Simulation summary

formula	space group	functional	result
Ba₃Rh₇Si₂	R3̄m	r²SCAN	shear modulus 39.0 GPa; Young's modulus 103 GPa; Poisson ratio 0.32; density 8.64 g/cm³; hydrostatic bulk modulus 95.2 GPa; universal anisotropy index 0.54
CuScTe₂	C2/m	r²SCAN+rVV10	shear modulus 28.2 GPa; Young's modulus 71.3 GPa; Poisson ratio 0.26; density 6.04 g/cm³; hydrostatic bulk modulus 49.6 GPa; universal anisotropy index 0.37
ClH₂ISr₂	P4mm	r²SCAN	shear modulus 19 GPa; Young's modulus 46 GPa
Cu6GeWS8	F-43m	r²SCAN	shear modulus 26 GPa; Young's modulus 70 GPa
MgPTe₃	C2/m	r²SCAN+rVV10	shear modulus 14.4 GPa; Young's modulus 35.7 GPa; Poisson ratio 0.24; density 4.77 g/cm³; hydrostatic bulk modulus 20.5 GPa; universal anisotropy index 2.3
TiMoGaC	P63mc	r²SCAN	shear modulus 122 GPa; Young's modulus 300 GPa; Poisson ratio 0.23; density 7.06 g/cm³; hydrostatic bulk modulus 183 GPa; universal anisotropy index 0.12
As₂SSc₄Se	P2/m	r²SCAN	shear modulus 61.6 GPa; Young's modulus 151 GPa; Poisson ratio 0.23; density 4.61 g/cm³; hydrostatic bulk modulus 91.5 GPa; universal anisotropy index 0.44
Ba2As2TeO9	P-1	r²SCAN	shear modulus 21.3 GPa; Young's modulus 55.7 GPa; Poisson ratio 0.31; density 4.99 g/cm³; hydrostatic bulk modulus 47.6 GPa; universal anisotropy index 2.1